DFT results

We ran r²SCAN with HSE06 band edges on Zr on Tm's site in LaTmO3 (Pnma) (in the growth that favours it most) and found that its energy of formation for net charge +1 with the electron chemical potential at the VBM is -4.45 eV, its energy of formation for net charge 0 with the electron chemical potential at the VBM is 0.81 eV, its energy of formation for net charge -1 with the electron chemical potential at the VBM is 6.31 eV, its energy of formation for net charge -2 with the electron chemical potential at the VBM is 11.82 eV and its energy of formation for net charge -3 with the electron chemical potential at the VBM is 17.51 eV.
We ran optB88-vdW on SrHN (I4mm) and found that its second-order elastic constant C13 is 24.24 GPa, its second-order elastic constant C33 is 134.9 GPa, its second-order elastic constant C44 is 11.01 GPa and its polycrystalline Poisson's ratio ν (Hill average) is 0.302.
We ran r2SCAN meta-GGA on VRu2Rh (P4/mmm) and found that its elastic tensor component C11 is 422 GPa, its elastic tensor component C12 is 233 GPa, its elastic tensor component C13 is 232 GPa, its elastic tensor component C33 is 414 GPa, its elastic tensor component C44 is 221 GPa and its elastic tensor component C66 is 199 GPa.
We ran r²SCAN+rVV10 on RbKCeBr6 (P-31c, No. 163) and found that its hull distance is 48 meV per atom, its cohesive energy per atom is 3.53 eV/atom and its density is 3.41 g cm⁻³.
When FeIr5 (Cmmm, No. 65) is calculated with r2SCAN meta-GGA, the resistivity × MFP, worst axis is 13.0 ×10⁻¹⁶ Ω m².
When the (010) surface of SrNiO2 (Cmcm) (no spin) is calculated with r²SCAN+U, the valence band maximum below the vacuum level is 3.12 eV.
We ran r2SCAN meta-GGA on the (010) surface of TiTaO4 (Cmm2) and found that its specific surface energy is 0.83 J m-2.
When CuGaAlPN4 (I-4, No. 82) is calculated with r2SCAN meta-GGA, the mean atomic volume is 10.2 Å3/atom.